First-principles data

Rh2CuGa (P4/mmm) | r²SCAN | optical absorption per unit volume of a small spherical particle in water between 400 and 700 nm 16 μm²/μm³ | optical absorption per unit volume of a small spherical particle in water between 700 and 1350 nm 6.1 μm²/μm³
CaRh<sub>3</sub>GaGe (P-6m2, #187) | GGA-PBEsol | E<sub>form</sub> -0.7 eV/atom